We ran optB88-vdW on CuAg<sub>7</sub>Ge (Imm2, no. 44) (remark: doubtful: it includes the strain energy of another functional's geometry) and found that its mixing enthalpy with respect to I4/mmm Cu<sub>8</sub>Ge and I4/mmm Ag<sub>8</sub>Ge is 32.56 meV/atom.
We ran DFT (r2SCAN) on ordered Hf<sub>0.5</sub>Ti<sub>0.5</sub>GeO<sub>4</sub> (Cmm2, no. 35) and found that its min. optical phonon freq. at Γ (imag. as negative) is 82.44 1/cm, its mean phonon thermal conductivity κ<sub>ph</sub> at a temperature of 300 K is 7.862 W/m·K and its average lattice thermal conductivity of the isotopically pure crystal at 300 K is 7.914 W/m·K.
When NbCrIr<sub>2</sub> (P4/mmm, no. 123) is calculated with DFT (r2SCAN), the magnitude of the spin contribution to the chromium magnetic moment in the presence of SOC is 2.84 μB.
When Ca<sub>2</sub>NiO<sub>3</sub>Br (P4/nmm, no. 129) is calculated with r2SCAN+U+rVV10, the ρ × λ (worst axis) is 906 ×10⁻¹⁶ Ω m² and the spin polarization P of the electric current is 100 %.
We ran DFT (r2SCAN) on Mn<sub>Ni</sub><sup>0</sup> (site 2 of 3) in MnFe<sub>5</sub>Pd<sub>3</sub>Ni<sub>3</sub> (Cm, no. 8) (36 atoms per supercell, pure elements as reference) and found that its defect formation enthalpy ΔH<sub>f</sub> is 0.56 eV.
When WMo3S4Te4 (P-6m2) (+1.5% shear strain between [11-20] and [1-100]) is calculated with r2SCAN+D3(BJ), the strain-induced change in total energy is 0.562 meV/atom and the tangential stress is 0.744 GPa.
When CoNi<sub>2</sub>Cu (R-3m, no. 166) is calculated with r2SCAN + spin-orbit coupling, the orbital moment of Co for c-axis magnetisation is 0.075 μB, the orbital moment of Ni for c-axis magnetisation is 0.045 μB and the nickel orbital moment m<sub>orb</sub> for S ∥ a is 0.043 μB.
When the LiAgRe<sub>2</sub>O<sub>8</sub>(101) surface (I-4, no. 82) is calculated with DFT (r2SCAN), the specific surface energy is 0.15 J/m².
We ran DFT (r2SCAN) on the 237Np Mössbauer spectrum of Y<sub>2</sub>InNpO<sub>8</sub> (Cmmm, no. 65) and found that its Np isomer shift relative to NpAl<sub>2</sub> is -82 mm/s, its signed quadrupole coupling constant (QCC) of Np is 64.82 mm/s, its principal component of the electric field gradient at the neptunium site is 33.1 ×10²¹ V/m² and its η<sub>Q</sub>(Np) is 0.86.
We ran HSE06+BSE on C<sub>6</sub>H<sub>16</sub>ClN (P31c, no. 159) (at p = 1 GPa) and found that its binding energy E<sub>bind</sub> of the lowest momentum-direct exciton is 1.487 eV, its first bright exciton energy E<sub>X</sub> is 6.191 eV and its 589 nm refractive index with excitonic contributions included is 1.711.
We ran DFT (r2SCAN) on Sc<sub>3</sub>ZnC (Imma, no. 74) and found that its principal component of the electric field gradient at the zinc site is -2.54 ×10²¹ V/m², its η<sub>Q</sub>(Zn) is 0.19, its absolute value of the nuclear quadrupole coupling constant of zinc is 7.48 MHz, its highest nuclear quadrupole resonance frequency of zinc is 2.23 MHz, its principal component of the electric field gradient at the carbon site is -0.11 ×10²¹ V/m² and its η<sub>Q</sub>(C) is 0.48.
When H<sub>i</sub> in SrAl<sub>2</sub>O<sub>4</sub> (P2<sub>1</sub>, no. 4) is calculated with r2SCAN, against HSE06's band edges, the donor ionization energy is 1.88 eV, the acceptor ionization energy ΔE<sub>A</sub> from the valence band edge is 4.07 eV, the depth of the deepest CTL from the closest band edge is 1.88 eV and the formation energy of H_i⁺ at the VBM relative to H<sub>2</sub> gas is -1.93 eV.